First-principles data

Within DFT-PBEsol, Cu<sub>2</sub>AlInO<sub>4</sub> in R-3m is found to have a wavenumber of the lowest-lying optical phonon at the Brillouin zone centre (negative if imaginary) of 28.24 1/cm.
Within DFT-r2SCAN, Sr2PdSi2 in C2/m is found to have a 4d-projected local density of states at the Fermi level per eV per strontium atom of 0.40, a 4d-projected local density of states at the Fermi level per eV per palladium atom of 0.26 and a 3p-projected local density of states at the Fermi level per eV per silicon atom of 0.68.
Y<sub>2</sub>Ga<sub>3</sub>Si<sub>2</sub> in C2/m was studied in DFT-r2SCAN, where its 4d-projected local density of states at the Fermi level per eV per yttrium atom equals 0.38, its 4s-projected local density of states at the Fermi level per eV per gallium atom equals 0.049, its 4p-projected local density of states at the Fermi level per eV per gallium atom equals 0.15 and its 3p-projected local density of states at the Fermi level per eV per silicon atom equals 0.14.
Within DFT-r2SCAN, Hg<sub>2</sub>GeSiP<sub>4</sub> in I-4 is found to have an electron DOS effective mass of 0.11 m_0, a CB effective density of states at room temperature of 9.6e+17 cm^-3, an energy separation between the two lowest conduction bands of 0.41 eV, a valence-band hole effective mass of 0.35 m_0, a hole DOS effective mass of 0.38 m_0 and a N<sub>v</sub> at room temperature of 6e+18 cm^-3.
Hf<sub>2</sub>Pd<sub>9</sub>Ag in P4/mmm was studied in DFT-r2SCAN, where its real part ε<sub>1</sub> of the complex permittivity for 633 nm light equals 21 and its imaginary part of the dielectric function at 633 nm equals 27.
Within r²SCAN+U, CaMoO3 in P21/c is found to have an energy above the convex hull of 0.0 meV per atom and a mass density of 5.10 g/cm^3. In experiments on CaMoO3 (perovskite type, Pnma), the density is 5.171 g/cm³ (X-ray cell volume).
V<sub>6</sub>Zn in R-3 was studied in DFT-r2SCAN, where its main component V<sub>zz</sub> of the EFG tensor at V equals 3.07 ×10²¹ V/m², its η of the EFG at V equals 0.50, its V quadrupolar coupling constant C<sub>Q</sub> (absolute value) equals 3.86 MHz, its highest ν<sub>NQR</sub>(V) equals 0.806 MHz, its main component V<sub>zz</sub> of the EFG tensor at Zn equals 3.19 ×10²¹ V/m² and its η of the EFG at Zn equals 0.00.
Within DFT-r2SCAN, Ti<sub>4</sub>Ir<sub>7</sub>Ge<sub>6</sub> in Im-3m (remark: metallic, and in good metals electrons carry most of the heat) is found to have a Pugh ratio (K/G) of 2.29, a longitudinal acoustic velocity of 5.24 km/s, a transverse sound velocity of 2.75 km/s, a v<sub>m</sub> of 3.07 km/s, a Debye temp. of 370 K and a minimum lattice thermal conductivity of 0.97 W/mK.
Within DFT-r2SCAN, Y2W2O9 in P-1 is found to have an E<sub>coh</sub> with spin-orbit coupling of 6.74 eV/atom.
Within DFT-r2SCAN, U<sub>4</sub>PSe<sub>3</sub> in P2/m is found to have an average QTAIM charge of U of 1.53 e, an average QTAIM charge of P of -1.80 e and an average QTAIM charge of Se of -1.44 e.
Interstitial H (H<sub>i</sub>) in Ag<sub>2</sub>MgGeO<sub>4</sub> in I-4 was studied in r²SCAN with HSE06 band edges, where its (+1/0) charge transition level below the CBM equals 0.05 eV.
Si<sub>3</sub>GeO<sub>8</sub> in Pmmm was studied in rigid-ion Morse (force field), where its wavenumber of the lowest-lying optical phonon at the Brillouin zone centre (negative if imaginary) equals 165.7 1/cm.